{"formula": "MgAg6Ge", "sg": "P4/mmm", "xc": "DFT-r2SCAN", "Ag-4d N(EF) per eV per Ag atom": 0.049, "Ge-4s N(EF) per eV per Ge atom": 0.11, "Ge-4p N(EF) per eV per Ge atom": 0.65}
{"formula": "BiPt2Te3", "sg": "P-3m1", "xc": "r²SCAN+rVV10", "density of states at the Fermi energy [per eV per atom]": 0.40}